First-principles data

* K4Hf5O12 (P-3m1), T = 600 K: r2SCAN meta-GGA frequency at 50% cumulative lattice thermal conductivity 62 cm⁻¹, frequency at 90% cumulative lattice thermal conductivity 258 cm⁻¹
* SrSnGeO5 (C2/c), at 300 K: r2SCAN meta-GGA frequency at 50% cumulative lattice thermal conductivity 59 cm⁻¹, frequency at 90% cumulative lattice thermal conductivity 215 cm⁻¹